Calculated properties

Compound & Space group & Functional & Result \\
\hline
ZrTiN2 & C2/m & PBEsol & unit cell volume 255.8 Å³; number of atoms in the cell 24 \\
ordered AlP0.4As0.6 & I-4m2, tetragonal & PET-MAD-S 1.6 (machine-learned potential) & unit cell volume (20 atoms) 438.8 Å³; volume per atom 21.94 Å³ \\